DFT results

r²SCAN predicts that AlCu2Ni (P4/mmm, No. 123) (remark: without LO-TO splitting) has a top optical phonon of 324 cm-1.

r²SCAN+U predicts that Mg2NiO3 (C2/m) has an elastic constant (C44) of 122 GPa, an elastic constant (C55) of 122 GPa, an elastic constant (C66) of 128 GPa, an elastic constant (C15) of 7.7 GPa, an elastic constant (C25) of -7.9 GPa and an elastic constant (C35) of 0.1 GPa.

r²SCAN gives Ir6Ge (Pmc21) a volume of 14.8 Å³/atom.

PBEsol+DMFT predicts that ThCr2Si2-type As2LaNi2 (ε_biax = +1.5% in the (001) plane) has a largest lasting moment of a d shell in the paramagnet of 0.036 μB, a largest instantaneous moment of a d shell of 0.974 μB and a mass enhancement of the quasiparticles of 1.206.